In4Ga4Sn (I4/mmm) by DFT (r2SCAN) → interband imaginary permittivity ε″ at 0.5 eV 116, interband imaginary permittivity ε″ at 0.75 eV 49, interband imaginary permittivity ε″ at 1 eV 45, interband imaginary permittivity ε″ at 1.25 eV 50, interband imaginary permittivity ε″ at 1.5 eV 41, interband imaginary permittivity ε″ at 2 eV 17
hexagonal Gd2Fe2I (No. 194) by DFT (r2SCAN) → interband imaginary permittivity ε″ at 0.5 eV 10, interband imaginary permittivity ε″ at 0.75 eV 10, interband imaginary permittivity ε″ at 1 eV 10, interband imaginary permittivity ε″ at 1.25 eV 6.7, interband imaginary permittivity ε″ at 1.5 eV 9.3, interband imaginary permittivity ε″ at 2 eV 11
monoclinic Ag2Au2Zn3 (No. 12) by DFT (r2SCAN) → interband imaginary permittivity ε″ at 3 eV 5.6, interband imaginary permittivity ε″ at 5 eV 3.8
cubic Si (No. 206) by DFT (r2SCAN) → interband imaginary permittivity ε″ at 3 eV 40, interband imaginary permittivity ε″ at 5 eV 13
monoclinic LaMg9Zn3 (No. 12) by DFT (r2SCAN) → interband imaginary permittivity ε″ at 0.5 eV 86, interband imaginary permittivity ε″ at 0.75 eV 70, interband imaginary permittivity ε″ at 1 eV 60, interband imaginary permittivity ε″ at 1.25 eV 57, interband imaginary permittivity ε″ at 1.5 eV 46, interband imaginary permittivity ε″ at 2 eV 22
Pa2CoC2 (I4/mmm) by DFT (r2SCAN) → interband imaginary permittivity ε″ at 0.5 eV 32, interband imaginary permittivity ε″ at 0.75 eV 24, interband imaginary permittivity ε″ at 1 eV 26, interband imaginary permittivity ε″ at 1.25 eV 18, interband imaginary permittivity ε″ at 1.5 eV 17, interband imaginary permittivity ε″ at 2 eV 18
SrLaMg2Ru (P4/mmm) by DFT (r2SCAN) → interband imaginary permittivity ε″ at 0.5 eV 59, interband imaginary permittivity ε″ at 0.75 eV 26, interband imaginary permittivity ε″ at 1 eV 15, interband imaginary permittivity ε″ at 1.25 eV 9.5, interband imaginary permittivity ε″ at 1.5 eV 7.3, interband imaginary permittivity ε″ at 2 eV 8.2
rhombohedral CaNiCuGa (No. 160) by DFT (r2SCAN) → interband imaginary permittivity ε″ at 3 eV 6.6, interband imaginary permittivity ε″ at 5 eV 5.0
orthorhombic V3W2Mo3 (No. 71) by DFT (r2SCAN) → interband imaginary permittivity ε″ at 0.5 eV 60, interband imaginary permittivity ε″ at 0.75 eV 39, interband imaginary permittivity ε″ at 1 eV 37, interband imaginary permittivity ε″ at 1.25 eV 36, interband imaginary permittivity ε″ at 1.5 eV 32, interband imaginary permittivity ε″ at 2 eV 27
rhombohedral MoPd2Au (No. 166) by DFT (r2SCAN) → interband imaginary permittivity ε″ at 3 eV 18, interband imaginary permittivity ε″ at 5 eV 7.7
tetragonal Hf2TiCu (No. 123) by DFT (r2SCAN) → interband imaginary permittivity ε″ at 3 eV 12, interband imaginary permittivity ε″ at 5 eV 8.9
tetragonal SrScPt2 (No. 123) by DFT (r2SCAN) → interband imaginary permittivity ε″ at 0.5 eV 21, interband imaginary permittivity ε″ at 0.75 eV 19, interband imaginary permittivity ε″ at 1 eV 24, interband imaginary permittivity ε″ at 1.25 eV 22, interband imaginary permittivity ε″ at 1.5 eV 19, interband imaginary permittivity ε″ at 2 eV 12
cubic CsMg4Mn6O15 (No. 229) by r2SCAN+U → interband imaginary permittivity ε″ at 0.5 eV 19, interband imaginary permittivity ε″ at 0.75 eV 4.6, interband imaginary permittivity ε″ at 1 eV 2.3, interband imaginary permittivity ε″ at 1.25 eV 1.5, interband imaginary permittivity ε″ at 1.5 eV 1.2, interband imaginary permittivity ε″ at 2 eV 0.87
hexagonal Sc4GeC2Sb (No. 187) by DFT (r2SCAN) → interband imaginary permittivity ε″ at 3 eV 9.0, interband imaginary permittivity ε″ at 5 eV 8.3
hexagonal Hf2Ta2AlC3 (No. 194) by DFT (r2SCAN) → interband imaginary permittivity ε″ at 3 eV 16, interband imaginary permittivity ε″ at 5 eV 9.8
orthorhombic HfTi4N6 (No. 63) by DFT (r2SCAN) → interband imaginary permittivity ε″ at 0.5 eV 22, interband imaginary permittivity ε″ at 0.75 eV 18, interband imaginary permittivity ε″ at 1 eV 16, interband imaginary permittivity ε″ at 1.25 eV 14, interband imaginary permittivity ε″ at 1.5 eV 5.8, interband imaginary permittivity ε″ at 2 eV 2.3
tetragonal RuSn4 (No. 139) by DFT (r2SCAN) → interband imaginary permittivity ε″ at 3 eV 24, interband imaginary permittivity ε″ at 5 eV 7.5
Ca8Rh3Pd2 (Cmmm) by DFT (r2SCAN) → interband imaginary permittivity ε″ at 0.5 eV 43, interband imaginary permittivity ε″ at 0.75 eV 39, interband imaginary permittivity ε″ at 1 eV 31, interband imaginary permittivity ε″ at 1.25 eV 24, interband imaginary permittivity ε″ at 1.5 eV 20, interband imaginary permittivity ε″ at 2 eV 12
tetragonal Ca2ScRh4Sb3 (No. 115) by DFT (r2SCAN) → interband imaginary permittivity ε″ at 0.5 eV 65, interband imaginary permittivity ε″ at 0.75 eV 42, interband imaginary permittivity ε″ at 1 eV 22, interband imaginary permittivity ε″ at 1.25 eV 19, interband imaginary permittivity ε″ at 1.5 eV 13, interband imaginary permittivity ε″ at 2 eV 12
orthorhombic WRh5 (No. 65) by DFT (r2SCAN) → interband imaginary permittivity ε″ at 3 eV 26, interband imaginary permittivity ε″ at 5 eV 6.7
Sr4Cu2Au5 (P2/m) by DFT (r2SCAN) → interband imaginary permittivity ε″ at 0.5 eV 69, interband imaginary permittivity ε″ at 0.75 eV 26, interband imaginary permittivity ε″ at 1 eV 18, interband imaginary permittivity ε″ at 1.25 eV 15, interband imaginary permittivity ε″ at 1.5 eV 15, interband imaginary permittivity ε″ at 2 eV 12
orthorhombic Mg4AgGa2 (No. 65) by DFT (r2SCAN) → interband imaginary permittivity ε″ at 3 eV 10, interband imaginary permittivity ε″ at 5 eV 2.3
tetragonal La3Pt2B2N3 (No. 139) by DFT (r2SCAN) → interband imaginary permittivity ε″ at 3 eV 6.1, interband imaginary permittivity ε″ at 5 eV 6.2
orthorhombic Sr2Ni2GeN (No. 71) by DFT (r2SCAN) → interband imaginary permittivity ε″ at 3 eV 5.3, interband imaginary permittivity ε″ at 5 eV 4.3